DFT results

DFT (r2SCAN) run on Ta2Nb5Co6 in No. 166 finished: volume of the conventional unit cell (hexagonal axes) = 549.6 Å³, number of formula units Z = 3
DFT (r2SCAN) run on ScNi4Si in No. 187 finished: volume of the conventional unit cell (6 atoms) = 76.08 Å³, volume per atom = 12.68 Å³
DFT-PBEsol run on Mg3Cd3Se2Te4 in P3m1 finished: volume of the conventional unit cell (Z = 1) = 375.9 Å³
DFT-PBE run on Si3Sb4 in No. 220 finished: volume of the conventional unit cell = 766.8 Å³, number of atoms in the cell = 28, volume per atom = 27.39 Å³
DFT (r2SCAN) run on ZrN (zirconium nitride) in No. 194 finished: volume of the conventional unit cell (4 atoms) = 48.27 Å³
DFT (r2SCAN) run on Fe3GaIr2O9 in No. 193 finished: volume of the conventional unit cell (30 atoms) = 322.8 Å³
r²SCAN+D3(BJ) run on In3Ga3STe5 in Cm finished: volume of the conventional unit cell = 752.5 Å³, number of atoms in the cell = 24
r²SCANh run on MgCdO2 in No. 33 finished: volume of the conventional unit cell = 219.8 Å³, number of formula units Z = 4
DFT (LDA) run on CuAlSe2 (copper aluminum diselenide) in No. 84 finished: volume of the conventional unit cell = 186.8 Å³, number of formula units Z = 2
r²SCAN+D3(BJ)-ATM run on Ta2NbMo13 in No. 123 finished: volume of the conventional unit cell = 254.0 Å³, number of formula units Z = 1, volume per atom = 15.88 Å³
r²SCAN+U run on lammerite (copper(II) arsenate) in No. 14 finished: volume of the conventional unit cell = 296.9 Å³, number of formula units Z = 2, volume per atom = 11.42 Å³
PET-OMat-S (machine-learned potential) run on rutile (titanium dioxide) finished: volume of the conventional unit cell (6 atoms) = 64.21 Å³, volume per atom = 10.70 Å³
DFT-PBEsol run on TaZr2CN2 in I4mm finished: volume of the conventional unit cell = 139.1 Å³, number of atoms in the cell = 12
DFT (LDA) run on ordered Ge0.375Si0.625 in No. 121 finished: volume of the conventional unit cell (16 atoms) = 330.0 Å³
rev-vdW-DF2 run on ordered Ga1.5Al0.5BN3 in No. 8 finished: volume of the conventional unit cell = 245.7 Å³, number of atoms in the cell = 24
r²SCAN+rVV10 run on AgC3O2N4H3 in No. 2 finished: volume of the conventional unit cell (Z = 2) = 264.7 Å³
rev-vdW-DF2 run on GaAl3SeTe5 in Pm finished: volume of the conventional unit cell = 297.5 Å³, number of formula units Z = 1
rev-vdW-DF2 run on CaTiPt2Sn in No. 119 finished: volume of the conventional unit cell = 210.6 Å³, number of formula units Z = 2, volume per atom = 21.06 Å³
PBE+D3 run on K4Nb2S11 in No. 29 finished: volume of the conventional unit cell = 1714 Å³, number of atoms in the cell = 68
DFT-PBE run on cubic tantalum carbide finished: volume of the conventional unit cell = 88.70 Å³, number of atoms in the cell = 8
DFT-PBE run on TiNbMo in No. 164 finished: volume of the conventional unit cell = 100.1 Å³, number of formula units Z = 2
DFT (LDA) run on GaSb (gallium antimonide) finished: volume of the conventional unit cell (Z = 4) = 221.0 Å³
DFT (LDA) run on PtAg in P63/mmc finished: volume of the conventional unit cell (Z = 2) = 60.81 Å³
DFT (LDA) run on B2 RuTi finished: volume of the conventional unit cell (2 atoms) = 27.61 Å³